Simulation summary

According to MACE-MPA-0 (machine-learned potential), ordered CuGa0.5Al0.5S2 in P1 has a unit cell volume (16 atoms) of 305.6 Å³ and a volume per atom of 19.10 Å³.
At the PBEsol level, SnCd2GeP3As in Cm shows a conventional cell volume of 388.7 Å³ and a number of formula units Z of 2.
According to r2SCAN+rVV10, nickeline (NiAs) has a unit cell volume (4 atoms) of 55.86 Å³ and a volume per atom of 13.97 Å³.
According to PBE, TaNb2C3 in Immm has a cell volume (Z = 2) of 134.8 Å³.
At the SG4 level, RuTiHfN3 in I4mm shows a cell volume of 122.6 Å³ and a number of atoms in the cell of 12.
At the r2SCAN+SOC level, SnZn2Ag4GeS8 in P1 shows a unit-cell volume of 356.0 Å³ and a number of formula units Z of 1.
At the r2SCAN level, Ta3N4 in I-43d shows a unit cell volume (Z = 4) of 275.2 Å³ and a volume per atom of 9.830 Å³.
At the PBEsol level, Zr2BiScBa2O9 in Cmmm shows a unit cell volume (30 atoms) of 424.8 Å³.
At the PBEsol level, TiTaSi in I4/mmm (remark: doubtful: it relaxed to a cell whose proportions differ from the given one's by over 8%) shows a unit-cell volume of 194.5 Å³ and a number of atoms in the cell of 12.
According to MACE-MPA-0+D3(BJ) (machine-learned potential), CaSr3SO3 in Amm2 has a unit cell volume (16 atoms) of 295.5 Å³ and a volume per atom of 18.47 Å³.
According to MACE-MPA-0 (machine-learned potential), Hf4MgN5 in I4/m has a unit-cell volume (20 atoms) of 227.1 Å³ and a volume per atom of 11.36 Å³.
According to LDA, double perovskite WMgSr2O6 in I4/m has a cell volume (20 atoms) of 239.6 Å³.